Calculated properties

Task: estimate the r2SCAN result for actinium rhenium hydride (AcReH9) (space group P63/mmc, No. 194).
Answer: volume-specific absorption cross-section σ_abs/V of a small sphere in H₂O (400–700 nm) 11 μm²/μm³ and volume-specific absorption cross-section σ_abs/V of a small sphere in H₂O (700–1350 nm) 11 μm²/μm³

Task: estimate the r2SCAN+D3(BJ) result for HfOI2 (space group R3m) (at 0.5 GPa).
Answer: calculated minimum vertical band gap 1.384 eV

Task: estimate the r2SCAN result for the Sr-Pt compound Sr2Pt (space group P-62m, No. 189).
Answer: volume-specific absorption cross-section σ_abs/V of a small sphere in H₂O (400–700 nm) 32 μm²/μm³ and volume-specific absorption cross-section σ_abs/V of a small sphere in H₂O (700–1350 nm) 6.3 μm²/μm³

Q: What does r2SCAN give for the Ba-Ca-Pd-Ag compound BaCaPdAg (space group R3m, No. 160)?
A: The 450 nm reflectance is 48 %, the 550 nm reflectance is 47 %, the 633 nm reflectance is 60 % and the 650 nm reflectance is 61 %.

Task: estimate the HSE06 result for thallium iodide (TlI3) (space group Pnma, No. 62).
Answer: calculated E_gap 2.2 eV

Task: estimate the r2SCAN result for the Cs-Ca-Sn compound Cs10CaSn12 (space group I-43m, No. 217).
Answer: formation energy per atom -0.4 eV per atom

Task: estimate the PBEsol result for barium copper arsenide (BaCuAs) (space group P-6m2, No. 187) (remark: without LO-TO splitting).
Answer: highest phonon wavenumber at q = 0 (without LO–TO splitting) 191 cm⁻¹

Q: What does r2SCAN + SOC give for magnesium tantalum nitride (Mg2TaN3) (space group C2/m, No. 12)?
A: The undoped Seebeck coefficient along the best-conducting direction at 900 K is -436 μV K⁻¹, the Seebeck coefficient α without doping (second most conductive axis, T = 900 K) is -523 μV K⁻¹ and the intrinsic S at T = 900 K along the principal axis with the smallest σ is 20 μV K⁻¹.

Q: What does r2SCAN with HSE06 band edges give for Ni on In's site in CaIn2S4 (space group Cccm) (in the growth that favours it most)?
A: The formation energy with the Fermi level at midgap is 0.82 eV.

Q: What does r2SCAN give for SrIrPdGa2 (space group P4/nmm)?
A: The real part ε1 of the complex permittivity for 633 nm light is -6.8 and the imaginary permittivity ε″ at 633 nm is 16.

Task: estimate the r2SCAN+rVV10 result for magnesium cadmium iodide (MgCdI4) (space group R-3m, No. 166).
Answer: volume per atom 35 Å³ per atom

Task: estimate the r2SCAN+rVV10 result for rubidium yttrium uranium sulfide (Rb3Y2US6) (space group C2/m, No. 12).
Answer: saturation magnetic polarisation Js 0.11 T

Q: What does r2SCAN give for a (011) slab of ruthenium aluminum silicide (Ru6AlSi5) (space group Immm, No. 71) (outermost layer a half layer of Al, subsurface Ru)?
A: The out-of-plane displacement of outer aluminum atoms (positive away from the slab centre) is -0.06 angstrom.

Task: estimate the r2SCAN result for La3Pd2Au3 (space group Cmcm).
Answer: ρλ along the worst axis 48.1 ×10⁻¹⁶ Ω m²

Q: What does r2SCAN give for a small electron polaron in strontium hafnium oxide (Sr2Hf3O8) (space group C2/m, No. 12)?
A: The polaron binding energy is 0.34 eV, the Ec − Et is 1.39 eV, the lattice deformation energy is 1.05 eV and the barrier height for site-to-site hopping is 0.08 eV.

Task: estimate the r2SCAN+rVV10 result for lanthanum molybdenum telluride (LaMo6Te8) (space group R-3, No. 148).
Answer: CIELAB lightness 72, a* -2, CIE b* -1 and C* value in CIELAB color space 3

Q: What does r2SCAN + SOC give for 6R-PbI2?
A: The intrinsic carrier conc. (T = 900 K) is 1.7e+15 cm⁻³.

Task: estimate the SevenNet-0 (machine-learned potential) result for InGa3P2Sb2 (space group Amm2).
Answer: B0 47 GPa

Task: estimate the r2SCAN+rVV10 result for the Tl(0001)–β-NaFeO2-type LiGaO2(010) interface.
Answer: separation between the metal and substrate slabs 2.36 angstrom

Task: estimate the PBEsol result for lanthanum silver silicide (LaAg4Si2) (space group I4/mmm, No. 139).
Answer: lowest ω_opt(Γ) (< 0 if imaginary) -44.68 cm⁻¹

Task: estimate the HSE06+D3 result for copper zinc titanium telluride (Cu2ZnTiTe4) (space group P-42m, No. 111).
Answer: net magnetic moment μ 0.0 μ_B/atom

Q: What does r2SCAN give for a (001) slab of cobalt germanide (Co2Ge) (space group Pnma, No. 62)?
A: The surface energy γ is 1.5 J m-2.

Q: What does r2SCAN + SOC give for hole-type charge carriers in calcium aluminum arsenide (Ca3Al2As4) (space group C2/c, No. 15)?
A: The Seebeck coefficient (1e+18 cm⁻³ doping, 600 K) is 471 μV K⁻¹, the Seebeck coefficient (1e+19 cm⁻³ doping, 600 K) is 278 μV K⁻¹, the Seebeck coefficient (1e+20 cm⁻³ doping, 600 K) is 116 μV K⁻¹ and the Seebeck coefficient (1e+21 cm⁻³ doping, 600 K) is 37 μV K⁻¹.

Task: estimate the r2SCAN+rVV10 result for the NbSb2(001)/Bi2O2Se(112) interface.
Answer: shortest film–substrate distance 1.99 angstrom

Q: What does r2SCAN give for infinite-layer LaPdO2?
A: The density is 8.03 g/cm^3, the crystal binding energy relative to isolated atoms is 5.59 eV per atom and the N(EF) is 0.269 per eV per atom.

Q: What does r2SCAN+rVV10 shifted to the HSE06 gap give for CmPoCl (space group Pnma)?
A: The calculated optical absorption onset relative to Eg is 0.47 eV, the energy at which direct absorption first reaches 10 per micrometre is 2.16 eV, the α_dir(589 nm) is 6.5 per μm and the ideal solar cell efficiency η (thickness L = 0.5 μm, direct absorption) is 17.7 %.

Q: What does r2SCAN+rVV10 give for CuTe2 (space group Pnnm)?
A: The ε2^inter(3 eV) is 7.1 and the ε2^inter(5 eV) is 8.6.

Task: estimate the OFR2 result for gold on the aluminum site (Au(Al)) in B1 AlN (site fraction 1/16).
Answer: total magnetization of the cell 1.999 Bohr magnetons and largest atomic spin magnetic moment 0.717 Bohr magnetons

Q: What does r2SCAN+rVV10 with HSE06 band edges give for potassium on the barium site (K(Ba)) in Ba3P2Se8 (space group P21/c, No. 14) (crystallographic site 4e, x/a = 0.42, y/b = 0.52, z/c = 0.33) (remark: further charges may be stable)?
A: The PL band width W(300 K) for electron capture by the 0 state is 0.37 eV.

Q: What does r2SCAN give for the Zr-Rh-Cu compound Zr5RhCu4 (space group P4/mmm, No. 123)?
A: The largest sphere-integrated spin magnetisation is 0.39 Bohr magnetons.

Task: estimate the r2SCAN+rVV10 result for HgZnSe2 (space group Pmn21).
Answer: cV(298 K) 0.226 J/(g K)

Task: estimate the r2SCAN+rVV10 result for the Pt(111)–wolframite-type InTaO4(010) interface (remark: this method failed a lab check: a work of adhesion's change between two substrates).
Answer: interface separation energy 1.49 J m-2, work of adhesion (capped at twice the metal surface energy) 1.49 J m-2 and angle of contact 107 deg